Compound; Symmetry; Theory; Unit cell volume (hexagonal axes, 18 atoms) [Å³]; Volume per atom [Å³]
rhombohedral lanthanum oxyfluoride; R3̄m, rhombohedral; r²SCAN+rVV10; 284.0; 15.78